DFT results

Within r2SCAN meta-GGA, La2ScMg (No. 99) is found to have a number of electrons in occupied 5d states per La atom of 2.5, an EF-referenced center of mass of the occupied La 5d partial DOS of -0.97 eV, a number of electrons in occupied 4f states per La atom of 0.1, an EF-referenced center of mass of the occupied La 4f partial DOS of -0.59 eV, a number of electrons in occupied 3d states per Sc atom of 1.8 and an EF-referenced center of mass of the occupied Sc 3d partial DOS of -0.81 eV. Within GGA-PBEsol, the (001) Y6CoCu5 surface (No. 71) (14.4 Å thick layer) is found to have a work function φ of 3.21 eV. the (10-10) β-ThSi2 surface was studied in r2SCAN meta-GGA, where its work function φ equals 4.39 eV. FeRuP4 (No. 10) (T/K = 600) was studied in r2SCAN meta-GGA, where its lattice thermal conductivity equals 21 W m⁻¹ K⁻¹, its lattice contribution to thermal conductivity in the isotopically pure limit equals 21 W m⁻¹ K⁻¹, its κL at 100 nm grain size equals 14 W m⁻¹ K⁻¹, its lattice thermal diffusivity equals 7.2 mm²/s, its volumetric specific heat at constant volume equals 2.88 MJ/(m³ K) and its heat-capacity-weighted anharmonic phonon linewidth as a percentage of frequency equals 0.68. RhPdP (P4/nmm) was studied in r2SCAN meta-GGA, where its absorption cross section per unit volume of a small sphere in water from 400 to 700 nm equals 13 μm²/μm³ and its absorption cross section per unit volume of a small sphere in water from 700 to 1350 nm equals 4.9 μm²/μm³. AgScSnS3 (No. 62) was studied in r2SCAN meta-GGA, where its CBM effective mass equals 1.10 m_e. Within HSE06 hybrid DFT, BaYb2Sb2 (P-3m1) is found to have a calculated minimum direct band gap of 1.50 eV, a bandgap calculated with spin–orbit coupling (SOC) of 0.96 eV and a calculated Eg^dir (with SOC) of 0.97 eV. SbInF6 (R-3) was studied in PET-MAD-S 1.6+D3(BJ) (machine-learned potential), where its ΔHf equals -2.58 eV atom⁻¹. AgZnAl2 (No. 160) was studied in r2SCAN meta-GGA, where its lightness in the CIE L*a*b* color space equals 92, its CIE 1976 a* coordinate equals 0.00, its CIE b* equals 0.00 and its CIE 1976 a,b chroma equals 1. FePdRhGe (No. 216) was studied in MS-PBEl, where its near-Fermi-level density of states (DOS, window half-width ≈ 0.2 eV) equals 0.803 states/eV per atom, its average Fermi velocity equals 3.136 10⁵ m/s, its spin polarisation near the Fermi level equals -31.75 % and its maximum spin magnetic moment on a single atom equals 3.074 μB. Within r2SCAN+U, neutral V_O in Mn6AuAs7O24 (No. 11) (under oxygen-rich conditions) is found to have an E_f of 0.80 eV. Within r2SCAN+rVV10, beta-SeO2 (No. 26) is found to have a one-dimensional rms displacement of Se atoms at 298 K of 0.107 Å and a one-dimensional rms displacement of O atoms at 298 K of 0.133 Å. PaO2Cl (No. 63) was studied in r2SCAN shifted to the HSE06 gap+SOC, where its direct optical absorption onset E_onset at 1 μm⁻¹ equals 4.17 eV, its calculated excess of the optical onset over the energy gap equals 0.28 eV, its direct optical absorption onset E_onset at 10 μm⁻¹ equals 4.41 eV, its direct optical absorption coefficient α at λ = 589 nm equals 0.00 per μm and its ideal solar cell efficiency for a 0.5 μm thick absorber with direct absorption only equals 0.0 %. Ag4InSb (No. 216) was studied in r2SCAN meta-GGA, where its N_4d(EF) of Ag in states/(eV·Ag atom) equals 0.038, its N_5s(EF) of In in states/(eV·In atom) equals 0.15, its N_5p(EF) of In in states/(eV·In atom) equals 0.29, its N_5s(EF) of Sb in states/(eV·Sb atom) equals 0.070 and its N_5p(EF) of Sb in states/(eV·Sb atom) equals 0.55. scheelite ZrGeO4 was studied in RPBE, where its bulk modulus B0 equals 184 GPa. When ZrGeO4 (I41/a) is measured, the bulk modulus is 238 GPa. Within r2SCAN+rVV10, Y5SiTe4 (No. 87) is found to have a mean net atomic charge of Y from Bader analysis of 1.66 e, a mean net atomic charge of Si from Bader analysis of -2.30 e and a mean net atomic charge of Te from Bader analysis of -1.50 e.